Crystal	Space group	Method	Result
C16H28N2O10PtS4	#2	r²SCAN+rVV10	hole mass (along a) 3.3 m_e
Ag2TiSiO5	#129	r²SCAN	hole mass (in the ab plane) 1.4 m_e; hole mass (along c) 1.2 m_e
PaBr2Cl	#44	r²SCAN+rVV10	hole mass (along b) 21 m_e; hole mass (along a) 22 m_e
CaIn2SnCl6	R3	r²SCAN+rVV10	hole mass (in the ab plane) 1.6 m_e; hole mass (along c) 1.3 m_e
C5H5F3N2O3	#14	r²SCAN+rVV10	hole mass (along a) 2.8 m_e; hole mass (normal to the ab plane) 31 m_e; hole mass (along b) 42 m_e
ScNbPd2Sn2	#31	r²SCAN	hole mass (along a) 0.46 m_e; hole mass (along c) 1.1 m_e; hole mass (along b) 4.0 m_e
C11H13F3O7	P21	r²SCAN+rVV10	hole mass (along b) 11 m_e; hole mass (along a) 12 m_e
C2H4LiNaO5	#2	r²SCAN+rVV10	hole mass (at 5° from b) 12 m_e; hole mass (at 14° from [101]) 33 m_e; hole mass (at 24° from [10−1]) 48 m_e
Li2RuTeO6	#34	r²SCAN	hole mass (along b) 1.4 m_e; hole mass (along c) 2.5 m_e; hole mass (along a) 11 m_e
C7H5Cl2N3	#2	r²SCAN+rVV10	hole mass (at 11° from a) 2.0 m_e; hole mass (at 22° from b) 6.5 m_e; hole mass (at 20° from [111]) 23 m_e
RbK4Br5	I4/mmm	r²SCAN+rVV10	hole mass (in the ab plane) 3.2 m_e; hole mass (along c) 4.9 m_e
C14H17F2NO4	#2	r²SCAN+rVV10	hole mass (at 7° from [1−11]) 31 m_e; hole mass (at 9° from [111]) 36 m_e